Simulation summary

We ran r2SCAN+rVV10 on AlSb2Se2Cl4 (space group P-1) and found that its volume is 29.0 Å^3/atom. We ran r2SCAN on Sc6CS5 (space group #12) and found that its CIE 1976 lightness is 50, its CIELAB red-green coordinate a* is 22, its b* is 1 and its C* is 22.